Computed values

r2SCAN meta-GGA gives Cs2H4AsPO8 (Pm) a cell volume V (Z = 1) of 240.4 Å³ and a volume per atom of 15.02 Å³.
MACE-MPA-0 (machine-learned potential) predicts that KTiPBr (R3m) has a unit-cell volume (hexagonal axes, 12 atoms) of 301.5 Å³ and a volume per atom of 25.12 Å³.
DFT (PBEsol) predicts that Co3Ni8 (C2/m) has a conventional cell volume of 228.6 Å³, a number of formula units Z of 2 and a volume per atom of 10.39 Å³.
PET-MAD-S 1.6 (machine-learned potential) gives δ-WN (P-6m2) a unit cell volume of 20.27 Å³ and a number of atoms in the cell of 2.
r2SCAN+rVV10 predicts that cubic double perovskite Ba2YBiO6 has a volume of the unit cell of 632.0 Å³ and a number of formula units Z of 4.
MEAM (force field) predicts that B2 CoFe (Pm-3m) has a volume of the conventional unit cell (2 atoms) of 23.36 Å³ and a volume per atom of 11.68 Å³.
r2SCAN meta-GGA gives ScMg3Ag2 (P6_3/mmc) a unit cell volume (Z = 2) of 240.8 Å³.
HSEsol predicts that Li6InSn8Br24 (C2) has a unit cell volume of 4939 Å³, a number of atoms in the cell of 156 and a volume per atom of 31.66 Å³.
HSE06 hybrid DFT predicts that SnCd4Se5 (I-4) has a conventional cell volume of 614.4 Å³, a number of atoms in the cell of 20 and a volume per atom of 30.72 Å³.
PET-MAD-S 1.6 (machine-learned potential) gives Sb2Au2Sn (P3m1) a unit-cell volume (Z = 1) of 125.6 Å³.
HSE06 hybrid DFT predicts that NaBeSb (P-6m2) has a conventional cell volume (Z = 1) of 71.10 Å³ and a volume per atom of 23.70 Å³.
DFT (PBEsol) predicts that Sc2GeSe4 (P-1) has a unit cell volume (14 atoms) of 325.5 Å³.
DFT (PBEsol) predicts that ScPdAg (Fmm2) has a volume of the unit cell (12 atoms) of 206.0 Å³.
r2SCAN+rVV10 predicts that SnP2H8Br6 (Fm-3m) has a unit-cell volume of 1321 Å³ and a number of formula units Z of 4.
r2SCAN meta-GGA predicts that Ba3Rh2O7 (I4/mmm) has a volume of the conventional unit cell (Z = 2) of 343.7 Å³.
DFT-LDA predicts that Ba2SmInTe5 (Cmc2_1) has a cell volume of 1227 Å³, a number of formula units Z of 4 and a volume per atom of 34.08 Å³.
MACE-MPA-0 (machine-learned potential) predicts that NbSi4C5 (Imm2) has a volume of the conventional unit cell of 224.7 Å³, a number of atoms in the cell of 20 and a volume per atom of 11.23 Å³.
DFT (PBE) predicts that CoPt2NiAl4 (Pm) has a conventional cell volume of 112.4 Å³, a number of formula units Z of 1 and a volume per atom of 14.05 Å³.
r2SCAN meta-GGA gives Sr2Ca2SbBiSe (I4mm) a unit cell volume of 496.6 Å³ and a number of atoms in the cell of 14.
r2SCAN+U predicts that NiIn2O5 (P4_2/mbc) has a volume of the conventional unit cell (Z = 4) of 368.0 Å³ and a volume per atom of 11.50 Å³.
r2SCAN meta-GGA gives Sr2PtGa3 (P-6m2) a conventional cell volume (6 atoms) of 150.4 Å³.
r2SCAN+rVV10 predicts that ZnB2Se4 (Pban) has a cell volume (14 atoms) of 318.6 Å³.
r2SCAN meta-GGA predicts that TiRu (Pnma) has a unit cell volume (Z = 4) of 118.9 Å³.
r2SCAN+rVV10 gives C16TeS2 (P1) a unit cell volume of 242.8 Å³ and a number of atoms in the cell of 19.